Simulation summary

LiKTe (P4/nmm, no. 129), hole carriers; r2SCAN + spin-orbit coupling; Seebeck coefficient at 300 K (doping 1e+18 per cm³): 540 μV/K; Seebeck coefficient at 300 K (doping 1e+19 per cm³): 342 μV/K; Seebeck coefficient at 300 K (doping 1e+20 per cm³): 150 μV/K; Seebeck coefficient at 300 K (doping 1e+21 per cm³): 53 μV/K
SnPd6V (P4/mmm, no. 123); r²SCAN; field gradient Vzz (V): -2.16 ×10²¹ V/m²; field gradient's asymmetry (V): 0.00; quadrupole coupling size (V): 2.71 MHz; highest NQR line (V): 0.582 MHz; field gradient Vzz (Sn): 1.04 ×10²¹ V/m²; field gradient's asymmetry (Sn): 0.00